DFT results

| compound | symmetry | method | absorption cross section per unit volume of a small sphere in water from 400 to 700 nm [μm²/μm³] | absorption cross section per unit volume of a small sphere in water from 700 to 1350 nm [μm²/μm³] |
|---|---|---|---|---|
| BaCu6Ge2 | P4/mmm, no. 123 | DFT-r2SCAN | 28 | 5.9 |
| Ba2AgZnSn2 | P-6m2 | DFT-r2SCAN | 21 | 6.6 |
| Hf2PtGe2 | C2/m | DFT-r2SCAN | 11 | 4.5 |
| Y3AsTe2 | Immm, no. 71 | r²SCAN+rVV10 | 12 | 20 |
| Sr3ScIn4 | P4/mmm, no. 123 | DFT-r2SCAN | 25 | 6.8 |
| Dy2RuB6 | Pbam, no. 55 | DFT-r2SCAN | 11 | 3.0 |
| WCo3Ni4 | I4/mmm, no. 139 | DFT-r2SCAN | 8.4 | 2.4 |
| Au5In | C2/m | DFT-r2SCAN | 26 | 1.7 |
| CaNi2Zn5 | Immm | DFT-r2SCAN | 19 | 3.3 |
| Ca3Ag8In | R3m, no. 160 | DFT-r2SCAN | 31 | 3.4 |
| CeZnGe | P63/mmc | DFT-r2SCAN | 13 | 3.8 |
| Fe4Co3 | I4/mmm, no. 139 | DFT-r2SCAN | 14 | 6.1 |
| Nb5Se4 | I4/m | DFT-r2SCAN | 15 | 5.9 |
| Y3Mg3AgAl2 | P-62m, no. 189 | DFT-r2SCAN | 21 | 5.3 |
| SrYPd2Ga2 | P-3m1, no. 164 | DFT-r2SCAN | 34 | 4.1 |
| NbPtAu | Cmcm | DFT-r2SCAN | 13 | 3.8 |
| Au4ZnSn | P2/m, no. 10 | DFT-r2SCAN | 15 | 2.3 |
| Ba2Sr3Al5Sn | P-6m2, no. 187 | DFT-r2SCAN | 15 | 4.4 |
| Ni8AlAs2 | Immm | DFT-r2SCAN | 21 | 4.3 |
| Pd2Pt3 | I4/mmm | DFT-r2SCAN | 12 | 2.1 |
| Sc6In2N | Fm-3m, no. 225 | DFT-r2SCAN | 19 | 5.0 |
| NbPt9Zn2 | P4/mmm, no. 123 | DFT-r2SCAN | 9.3 | 3.2 |
| Yb3Cu6Sn5 | Immm, no. 71 | DFT-r2SCAN | 16 | 5.6 |
| MgHfZnSn | Pmmm, no. 47 | DFT-r2SCAN | 13 | 6.6 |